Compound; Space group; Method; Real part of the dielectric function at 633 nm; Dielectric loss factor ε″ at 633 nm wavelength
LaPd₄Al₆; P-6m2; DFT (r2SCAN); -7.3; 16
Ba2Pt6CuSi; R-3m; DFT (r2SCAN); -0.84; 20
Sc₂Co₃Pt; P6₃/mmc; DFT (r2SCAN); -3.2; 25
RhS₂Br₁₂; R-3m; r2SCAN+rVV10; 9.4; 1.5
LaY₄P₅; Immm; DFT (r2SCAN); 8.1; 9.6
LaNi₂ZnAl₄; Immm; DFT (r2SCAN); 0.81; 17
Mg9In2Ga; P4/mmm; DFT (r2SCAN); -29; 17
WRh₂Ir; Amm2; DFT (r2SCAN); 20; 41
Sc₃Mg₃In₂; Pm; DFT (r2SCAN); -3.1; 22
Sr₂Y₂Si₂O; I4/mmm; DFT (r2SCAN); 5.0; 10
Cs₃Ag₂BaBr₉; P-3m1; r2SCAN+rVV10; 1.0; 2.1
Ba₂MgZn₃Sn₄; P-4m2; DFT (r2SCAN); 8.7; 21